Calculated properties

Compound  Space group  System  Method  Remark  Result
Hf₂NbZn  P4/mmm  -  DFT (PBEsol)  -  bulk modulus K 122 GPa
Zr4NiRu  I422  -  r2SCAN meta-GGA  -  (ρλ)_max (worst transport axis) 14.4 ×10⁻¹⁶ Ω m²
chalcopyrite copper gallium telluride  -  point defect Si_Ga, at the defect's most favorable μ limit  r2SCAN+rVV10 with HSE06 band edges  further charges may be stable  ΔHf (EF = E_VBM + Eg/2) 0.82 eV
TiNbNi₂  P4/mmm  -  r2SCAN meta-GGA  -  main component Vzz of the EFG tensor at Ti 1.51 ×10²¹ V/m²; quadrupole asymmetry parameter for titanium 0.00; magnitude of e²qQ/h at the Ti site 9.03 MHz; maximum titanium nuclear quadrupole resonance (NQR) frequency 1.94 MHz; main component Vzz of the EFG tensor at Nb -0.98 ×10²¹ V/m²; quadrupole asymmetry parameter for niobium 0.00
Mg₂NiIr  Fm3̄m  -  r2SCAN meta-GGA  -  ⟨V_Bader⟩(Mg) 5.0 Å^3; ⟨V_Bader⟩(Ni) 17.6 Å^3; ⟨V_Bader⟩(Ir) 29.3 Å^3
PbSi7  Cmm2  -  r2SCAN meta-GGA  -  crystal density 3.587 g cm⁻³; mean nearest-neighbor separation 2.393 Å; length of lattice vector a 3.935 Å; b lattice parameter 9.579 Å; c 9.918 Å; Pb-site bond length averaged over the 4 nearest neighbours 2.649 Å
ScInGaCrO6  R3  -  AK13  -  orientationally averaged effective hole mass (harmonic average) 4.546 mₑ; highest spin moment of any atom 2.936 μB
CaMgPdGe₂  I4̄m2  -  r2SCAN meta-GGA  -  calculated band gap 0.00 eV
MgIn₂As₂  P6₃/mmc  -  r2SCAN meta-GGA  -  calculated band gap 0.00 eV
cadmium metaarsenate  P3̄1m  T = 300 K  r2SCAN meta-GGA  -  κ-weighted median phonon group velocity for transport along the most conductive direction 2.5 km s⁻¹; median τph (heat carriers, highest-κ direction) 8.0 ps
TaNb₂Al₂  P4/mbm  -  r2SCAN meta-GGA  -  ⟨V_Bader⟩(Ta) 20.0 Å^3; ⟨V_Bader⟩(Nb) 18.0 Å^3; ⟨V_Bader⟩(Al) 13.5 Å^3
FePdAgAu  P4mm  -  r2SCAN meta-GGA  -  E_form -0.05 eV/atom
Tl₂In₂Se₃  C2/m  -  r2SCAN+rVV10  -  per-atom electron population of the occupied Se(4p) states 4.5; EF-referenced center of mass of the occupied Se 4p partial DOS -3.30 eV
strontium thiogallate  Fddd  T = 600 K  r2SCAN meta-GGA  -  κL,a 2.1 W m-1 K-1; phonon thermal conductivity along b 1.7 W m-1 K-1; c-axis phonon thermal conductivity kph 1.1 W m-1 K-1
AgGa₂AsSe₂  I4̄m2  point defect Ag_Ga  r2SCAN+rVV10 with HSE06 band edges  further charges may be stable  (-2/-1) defect level above the top of the valence band 0.82 eV; (-2/-1) defect level below the bottom of the conduction band 0.10 eV
LaMg2In2  I4/mmm  -  r2SCAN meta-GGA  -  unscreened plasma frequency 3.49 eV; vF,rms 6.31 ×10⁵ m/s; figure of merit ρ0λ 28.2 ×10⁻¹⁶ Ω m²; min. plasma freq. 2.67 eV; Drude plasma energy (maximum over directions) 3.83 eV; ρ × λ (best axis) 24.9 ×10⁻¹⁶ Ω m²